[r2SCANh, of the electrons alone, at long wavelengths] langasite-type strontium tantalum gallium silicate: optical anisotropy Δn = 0.053, n = 1.767
[DFT (r2SCAN)] La2PtGa [P21/m]: V/N = 26.8 A^3/atom
[r2SCAN+rVV10 with HSE06 band edges] ordered Cd₀.₅Zn₀.₅Te [Cm, No. 8], Cd interstitial: 0–0 transition energy for hole capture starting from charge state +1 = 1.06 eV, Franck-Condon shift dFC for capture of a hole by a center of charge +1 = 0.28 eV, mean phonon energy ħω for hole capture at q = +1 = 17 meV, HR factor S, lower limit (h⁺ capture, charge state +1) = 17.0, ΔEb (classical, nonradiative hole capture, q = +1) = 0.52 eV, emission peak energy for radiative hole capture in charge state +1 = 0.77 eV
[DFT (r2SCAN)] CaC2-type lanthanum carbide: DOS(EF) = 0.33 per eV per atom
[DFT (r2SCAN)] ScVO4 [Cmcm], (010) surface, ending in half a plane of Sc over 2 O: Δz of surface Sc (positive away from the slab center) = -1.48 Å
[r2SCAN+rVV10] MgAl₂Te₄ [I4̄, No. 82], temperature: 300 K: median phonon MFP for thermal transport = 73 nm, median heat-carrier speed = 1.7 km s⁻¹, median relaxation time τ of the heat carriers = 37 ps
[MVS] Ga₃AlNAs₃ [R3m, No. 160]: optical reflectivity at a wavelength of 589 nm = 24.65 %, index of refraction at 589 nm = 2.955, extinction coefficient k at 589 nm = 0.209, index of refraction at 193 nm = 1.890, extinction coefficient k at 193 nm = 2.471
[DFT (r2SCAN)] PtCuAl2 [Fm-3m]: DOS near EF (about ±0.2 eV) = 0.205 states/eV per atom, average Fermi velocity = 11.93 10⁵ m/s, GH = 45.19 GPa, Hill-averaged Young's modulus = 124.7 GPa, C11 = 187.4 GPa, C12 = 165.6 GPa
[r2SCAN + SOC] MgMnIr₄Ga₂ [P4/mmm, No. 123]: m_orb(Mn) for M ∥ b = 0.070 μB, m_orb(Ir) for M ∥ b = -0.028 μB, Mn orbital moment for magnetization along the a axis = 0.067 μB
[DFT (r2SCAN)] NiAuIn₄ [P4/mmm, No. 123]: EFG tensor eigenvalue Vzz for In = -5.52 ×10²¹ V/m², asymmetry parameter η of the In EFG tensor = 0.74, magnitude of e²qQ/h at the In site = 103 MHz, position of the highest-frequency peak in the indium NQR spectrum = 16.4 MHz
[hybrid DFT (HSE06)] CaZn2S2Te [P3m1]: calculated energy band gap = 1.37 eV
[DFT (r2SCAN)] Cs₂CoS₂F [P3̄m1, No. 164], +1.5% [0001] uniaxial strain (remark: without LO-TO splitting): highest phonon wavenumber at q = 0 (without LO–TO splitting) = 333 cm-1
[DFT (r2SCAN)] aluminium monoxycarbide [I4̄2d, No. 122]: EFG tensor eigenvalue Vzz for Al = -6.33 ×10²¹ V/m², asymmetry parameter η of the Al EFG tensor = 0.39, magnitude of e²qQ/h at the Al site = 22.4 MHz, position of the highest-frequency peak in the aluminum NQR spectrum = 6.55 MHz, EFG tensor eigenvalue Vzz for C = -0.54 ×10²¹ V/m², asymmetry parameter η of the C EFG tensor = 0.00
[DFT (PBEsol)] ordered PbS₀.₅Se₀.₅ [C2/m, No. 12], biaxially strained by -3% in the (001) plane, cell otherwise fixed: lowest Γ-point phonon frequency excluding acoustic modes (imaginary reported as negative) = 50.64 cm-1
[evGW0@r2SCAN] zinc metasilicate [Amm2, No. 38]: calculated energy band gap = 6.17 eV
[r2SCAN+rVV10] TlCoTe₂ [P3̄m1, No. 164]: V/N = 25.1 A^3/atom